Computed values

r2SCAN predicts that YPd2Si [Pnma] has a conventional cell volume of 280.5 Å³, a number of atoms in the cell of 16 and a volume per atom of 17.53 Å³.
r2SCAN predicts that HfAuGa [P-6m2] has a conventional cell volume of 53.28 Å³ and a number of atoms in the cell of 3.
r2SCAN gives Al6WO12 [R-3] a conventional cell volume (hexagonal axes, Z = 3) of 515.8 Å³ and a volume per atom of 9.048 Å³.
SevenNet-l3i5 (machine-learned potential) gives Ti4B3C [Cm] a conventional cell volume of 165.0 Å³, a number of formula units Z of 2 and a volume per atom of 10.31 Å³.
r2SCAN+U predicts that MnV5O12 [Pm] has a conventional cell volume of 175.7 Å³, a number of atoms in the cell of 18 and a volume per atom of 9.760 Å³.
EAM (force field) predicts that Au (gold) [Im-3m] has a conventional cell volume (2 atoms) of 34.51 Å³.
HSE06+D3(BJ) gives TiMoSSe3 [P3m1] a conventional cell volume of 114.4 Å³, a number of formula units Z of 1 and a volume per atom of 19.06 Å³.
r2SCAN+rVV10 gives K4ZnP2 [R-3m] a conventional cell volume (hexagonal axes) of 703.1 Å³ and a number of formula units Z of 3.
Stillinger-Weber (force field) gives ZnCdS2 [P-4m2] a conventional cell volume (4 atoms) of 88.63 Å³.
r2SCAN+rVV10 gives Mg4TeSe3 [Pmn2_1] a conventional cell volume of 443.2 Å³, a number of formula units Z of 2 and a volume per atom of 27.70 Å³.
MACE-MPA-0 (machine-learned potential) gives La2Al4Si4ON [P4/mmm] (remark: doubtful: it relaxed to a cell whose proportions differ from the given one's by over 8%) a conventional cell volume of 198.2 Å³, a number of atoms in the cell of 12 and a volume per atom of 16.52 Å³.
PET-MAD-S 1.6 (machine-learned potential) gives Ba2PtFeZn6 [Fm-3m] a conventional cell volume of 876.5 Å³ and a number of atoms in the cell of 40.